Computed values

Compound & Space group & Case & Functional & Remark & Result \\
\hline
CsLiBi2Se4 & Cmcm & - & r2SCAN+rVV10 & - & electrons per atom (filled shells, Cs 5p) 6.0; band centre from the valence band top (filled shells, Cs 5p) -7.78 eV; electrons per atom (filled shells, Bi 6s) 2.0; band centre from the valence band top (filled shells, Bi 6s) -10.17 eV; electrons per atom (filled shells, Bi 6p) 2.3; electrons per atom (filled shells, Se 4p) 4.8 \\
ScGaAlN3 & I4mm & -0.8% uniaxial strain along [001] & PET-OMat-S (machine-learned potential) & - & volume 10.0 Å³/atom \\
Ti2Pt6Cu3Ag & Cm & - & DFT-PBEsol & - & density of states within about 0.4 eV of the Fermi level 0.421 states/eV per atom; shear modulus (Hill average) 88.79 GPa; Young's modulus (Hill average) 235.2 GPa; highest zone-centre vibration of the computed cell 245.2 cm⁻¹; energy of mixing from TiPt3Ag2 and TiPt3Cu2 in the Cmmm structure 14.94 meV/atom; Poisson's ratio (Hill average) 0.325 \\
Hf6RuIr5 & P2/m & 99Ru Mössbauer spectrum & DFT-r2SCAN & - & isomer shift against Ru metal (Ru) -0.17 mm/s; quadrupole coupling (Ru) 0.38 mm/s; field gradient Vzz (Ru) 4.92 ×10²¹ V/m²; field gradient's asymmetry (Ru) 0.42 \\
orthorhombic V-Zn-Ga compound V4ZnGa3 & No. 53 & - & DFT-r2SCAN & - & states at the Fermi level per eV per atom of its element (V 3d) 0.84; states at the Fermi level per eV per atom of its element (Zn 3d) 0.018; states at the Fermi level per eV per atom of its element (Ga 4s) 0.013; states at the Fermi level per eV per atom of its element (Ga 4p) 0.13 \\
HfTa3Ga2 & Fmm2 & - & DFT-r2SCAN & - & permittivity at 633 nm (ε1) 5.4; permittivity at 633 nm (ε2) 22 \\
tetragonal Ca-Pt-Ag-Ga compound Ca2Pt3AgGa4 & No. 115 & - & DFT-r2SCAN & - & resistivity times mean free path along worst axis 24.2 ×10⁻¹⁶ Ω m² \\
orthorhombic yttrium indium nitride (Y7In3N2) & No. 65 & - & r2SCAN, harmonic & - & top of the phonon spectrum by r2SCAN 499 cm⁻¹; lowest phonon among the waves that double the cell (negative if imaginary) by r2SCAN 28 cm⁻¹; ratio of the lowest phonon gap's upper edge to its lower (1 if there is no gap) by r2SCAN 1.3; harmonic heat capacity per volume at 298 K by r2SCAN 1.656 MJ/(m³·K) \\
monoclinic sodium molybdenum oxide (NaMo3O8) & No. 12 & - & r2SCAN+U shifted to the HSE06 gap & - & refractive index at 589 nm (at 16° from c) 2.23; refractive index at 589 nm (at 7° from b) 2.33; refractive index at 589 nm (at 16° from a) 2.39 \\
Ni2Au3CuSn6 & P-31m & (11-20) surface, 10.7 Å film & DFT-HSE06 & doubtful: it includes the strain energy of another functional's geometry & surface energy 0.89 J/m2 \\
rhombohedral K3 Sb1 Se4 & No. 161 & - & Boltzmann equation in r2SCAN+rVV10 & - & share of the lattice thermal conductivity that is tunnelling between modes at 300 K by the Boltzmann equation in r2SCAN 47.98 %; ratio of the best direction's lattice thermal conductivity to the worst's at 300 K by the Boltzmann equation in r2SCAN 1.10; lattice thermal conductivity in its worst direction at 300 K by the Boltzmann equation in r2SCAN 0.32 W/(m K); mean width of the phonons, as a share of their frequency, at 300 K by the Boltzmann equation in r2SCAN 6.55 %; mean lattice thermal conductivity in r2SCAN with dispersion forces at 300 K 0.30 W/(m K) \\
orthorhombic palladium platinum boride (PdPtB) & No. 19 & - & DFT-r2SCAN & - & net moment 0.00 μB/atom \\